First-principles data

Within PET-OMat-S (machine-learned potential), Sn2Cu3Ag3 (space group Pmm2) is found to have a lowest zone-centre optic mode frequency (negative when imaginary) of 20.58 cm^-1.
MoVC (space group I-4m2) was studied in DFT-PBEsol, where its lowest zone-centre optic mode frequency (negative when imaginary) equals 155.8 cm^-1, its basal-plane ρ_e-ph at 300 K equals 33.52 uOhm cm, its phonon-limited resistivity along the c axis at 300 K equals 115.7 uOhm cm, its λ_ep equals 0.552 and its mean free path of electrons at 300 K equals 2.891 nm.
Within DFT-PBEsol, cubic K2SiF6 (space group Fm-3m) is found to have a lowest zone-centre optic mode frequency (negative when imaginary) of 49.85 cm^-1.
TaRuBa2O6 (space group Fm-3m) was studied in MACE-MPA-0 (machine-learned potential), where its lowest zone-centre optic mode frequency (negative when imaginary) equals 116.0 cm^-1.
TiNbCN (space group P3m1) was studied in DFT-PBEsol, where its lowest zone-centre optic mode frequency (negative when imaginary) equals 160.8 cm^-1, its basal-plane ρ_e-ph at 300 K equals 60.40 uOhm cm, its phonon-limited resistivity along the c axis at 300 K equals 106.6 uOhm cm, its λ_ep equals 0.932 and its mean free path of electrons at 300 K equals 1.664 nm.
Within PET-OMat-S (machine-learned potential), Mn2CoNi (space group P4/mmm) is found to have a lowest zone-centre optic mode frequency (negative when imaginary) of 183.1 cm^-1.
rocksalt TiC (+0.8% biaxial strain in the (110) plane) was studied in PET-OMAD-S (machine-learned potential), where its lowest zone-centre optic mode frequency (negative when imaginary) equals 498.8 cm^-1.
AlB2-type ScB2 (-1.6% biaxial strain in the (10-10) plane) was studied in DFT-PBEsol, where its lowest zone-centre optic mode frequency (negative when imaginary) equals 444.3 cm^-1, its λ_ep equals 0.294 and its mean free path of electrons at 300 K equals 15.05 nm.
Within PET-OMAD-S (machine-learned potential), hexagonal close-packed Mg is found to have a lowest zone-centre optic mode frequency (negative when imaginary) of 126.9 cm^-1.
Mg2CaP2 (space group P-3m1) was studied in DFT (LDA), where its lowest zone-centre optic mode frequency (negative when imaginary) equals 167.6 cm^-1.
La2Se2S (space group P-3m1) was studied in DFT-PBEsol (remark: doubtful: it relaxed to a cell whose proportions differ from the given one's by over 8%), where its lowest zone-centre optic mode frequency (negative when imaginary) equals 69.54 cm^-1, its one-third of the trace of the high-frequency dielectric tensor equals 8.653 and its direction-averaged n(0) equals 2.942.
Within MACE-MPA-0 (machine-learned potential), cubic ReO3 (space group Pm-3m) (at 5 GPa) is found to have a lowest zone-centre optic mode frequency (negative when imaginary) of 238.9 cm^-1.